compound, symmetry, functional, field gradient Vzz (Sc) [×10²¹ V/m²], field gradient's asymmetry (Sc), quadrupole coupling size (Sc) [MHz], highest NQR line (Sc) [MHz], field gradient Vzz (Zr) [×10²¹ V/m²], field gradient's asymmetry (Zr)
InZr2Sc, #139, r²SCAN, -2.83, 0.00, 15.1, 3.23, 1.33, 0.00